| crystal | symmetry | case | method | remark | result | experiment |
|---|---|---|---|---|---|---|
| F₆FeV | R3̄ | - | DFT-HSE06 | - | calculated smallest direct band-gap energy Eg,dir 2.68 eV | - |
| wurtzite beryllium telluride | - | nonmagnetic calculation | r2SCAN+rVV10 | - | calculated smallest direct band-gap energy Eg,dir 3.18 eV | BeTe (zinc blende, F-43m): smallest direct gap 4.1 eV (300 K, optical reflection) |
| MgS₃Zn₂ | Cmc2₁ | 600 K | DFT-r2SCAN | - | median mean free path of heat-carrying phonons 120 nm; median group velocity vg of the heat carriers 2.7 km s⁻¹; κ-weighted median phonon relaxation time 41 ps | - |
| MgSnN2 | I-42d | interstitial Sn | r2SCAN with HSE06 band edges | further charges may be stable | unpaired electron count at charge +4 0.00; unpaired electron count at charge +3 1; unpaired electron count at charge +2 0.00 | - |